{"compound": "film of Sr2Ru3O10(100) on aluminum arsenide (110)", "method": "r²SCAN+rVV10", "shortest interatomic distance across the interface [Å]": 1.68, "interfacial dipole energy [eV]": -0.55}
{"compound": "film of niobium arsenide (001) on VRh3(100)", "method": "r²SCAN+rVV10", "shortest interatomic distance across the interface [Å]": 2.31, "work function of NbAs minus that of VRh3 [eV]": -0.73}
{"compound": "Fm-3m TaN(100) on P63cm GdInO3(10-10)", "method": "r²SCAN+rVV10", "shortest interatomic distance across the interface [Å]": 1.80, "interfacial dipole energy [eV]": -0.60}
{"compound": "C2/m TaSb2(10-1) on C2/m ZnV2O6(10-1)", "method": "r²SCAN+rVV10", "shortest interatomic distance across the interface [Å]": 2.79, "interfacial dipole energy [eV]": -1.03}
{"compound": "film of zinc gallate (100) on cobalt aluminate (100)", "method": "r²SCAN+rVV10", "shortest interatomic distance across the interface [Å]": 1.90}
{"compound": "film of PtCoO2(01-12) on zinc monoantimonide (010)", "method": "r²SCAN+rVV10", "shortest interatomic distance across the interface [Å]": 1.98, "interfacial dipole energy [eV]": 0.580}
{"compound": "film of terbium(0001) on bismuth selenide (0001)", "method": "r²SCAN+rVV10", "shortest interatomic distance across the interface [Å]": 2.67, "interfacial dipole energy [eV]": -1.46}
{"compound": "film of cubic zinc sulfide (111)A on hafnium disulfide (0001)", "method": "r²SCAN+rVV10", "shortest interatomic distance across the interface [Å]": 2.56}
{"compound": "film of strontium(0001) on cubic lanthanum aluminate (110)", "method": "r²SCAN+rVV10", "shortest interatomic distance across the interface [Å]": 2.45, "interfacial dipole energy [eV]": -0.24}
{"compound": "P63/mmc NiAs(10-10) on Cmcm InI(010)", "method": "r²SCAN+rVV10", "shortest interatomic distance across the interface [Å]": 2.88, "interfacial dipole energy [eV]": 0.637}
{"compound": "film of tantalum phosphide (001) on monoclinic HZO(001) [ferroelectric hafnia (100)]", "method": "r²SCAN+rVV10", "shortest interatomic distance across the interface [Å]": 1.98}
{"compound": "film of diiridium phosphide (100) on hafnium trisulfide (001)", "method": "r²SCAN+rVV10", "shortest interatomic distance across the interface [Å]": 2.29, "interfacial dipole energy [eV]": 0.23}
{"compound": "P3221 SiO2(10-10) on P21 Te2O5(001)", "method": "r²SCAN+rVV10", "shortest interatomic distance across the interface [Å]": 1.62}
{"compound": "film of Nb5Se4(100) on copper indium sulfide (101)", "method": "r²SCAN+rVV10", "shortest interatomic distance across the interface [Å]": 2.49, "interfacial dipole energy [eV]": -1.27}
{"compound": "Fm-3m Al(111) on R-3m Tl2O(0001)", "method": "r²SCAN+rVV10", "shortest interatomic distance across the interface [Å]": 3.05, "interfacial dipole energy [eV]": 0.0296}
{"compound": "Im-3m Mo(110) on I-42m Ag2ZnSnS4(103)", "method": "r²SCAN+rVV10", "shortest interatomic distance across the interface [Å]": 2.41, "interfacial dipole energy [eV]": -1.02}
{"compound": "film of Ta2Te3(20-1) on potassium bromide (100)", "method": "r²SCAN+rVV10", "shortest interatomic distance across the interface [Å]": 3.62, "interfacial dipole energy [eV]": 0.301}
{"compound": "film of vanadium(110) on barium hexafluoronickelate(IV) (11-20)", "method": "r²SCAN+rVV10", "shortest interatomic distance across the interface [Å]": 1.85, "interfacial dipole energy [eV]": -2.17}
{"compound": "film of Zr2Ni(101) on lithium niobate (11-20)", "method": "r²SCAN+rVV10", "shortest interatomic distance across the interface [Å]": 2.02, "interfacial dipole energy [eV]": -1.11}
{"compound": "film of Ta2Ni(110) on tetragonal hafnium oxide (001)", "method": "r²SCAN+rVV10", "shortest interatomic distance across the interface [Å]": 2.06, "interfacial dipole energy [eV]": -0.375}
{"compound": "Pm-3m PaIr3(110) on P-4m2 AlInP2(100) [zincblende (110)]", "method": "r²SCAN+rVV10", "shortest interatomic distance across the interface [Å]": 2.18, "interfacial dipole energy [eV]": -0.21}
{"compound": "film of tantalum carbide (100) on silicon carbide (110) (F-43m)", "method": "r²SCAN+rVV10", "shortest interatomic distance across the interface [Å]": 1.53, "interfacial dipole energy [eV]": -1.39}
{"compound": "film of zirconium trialuminide (001) on beryllium selenide (110)", "method": "r²SCAN+rVV10", "shortest interatomic distance across the interface [Å]": 2.56, "interfacial dipole energy [eV]": -0.110}
{"compound": "film of nickel(111) on sodium iodide (110)", "method": "r²SCAN+rVV10", "shortest interatomic distance across the interface [Å]": 2.69, "interfacial dipole energy [eV]": 1.67}